| crystal | symmetry | method | remark | result |
|---|---|---|---|---|
| TbPdGe | Pnma | DFT (r2SCAN) | 4f moments left out | magnetic moment per formula unit 0.00 μB |
| Ru₂P (diruthenium phosphide) | Pnma | DFT (r2SCAN) | - | magnetic moment per formula unit 0.00 μB |
| Ag3Co3Sn2 | P4mm | DFT (r2SCAN) | another spin order may be lower | total moment μ_tot 4.78 μB per formula unit |
| Ag₂HgSiS₄ | I4̄ | r²SCAN+rVV10 | - | magnetic moment 0.00 μB/formula unit |